Computed values

Formula; Symmetry; Functional; Remark; Result
Kr; P6_3/mmc; rVV10; doubtful: two programs disagree under rVV10; unit cell volume (2 atoms) 84.98 Å³
ordered HgS0.5Te0.5; P-4m2; LAK; -; "unit cell volume 130.6 Å³; number of atoms in the cell 4"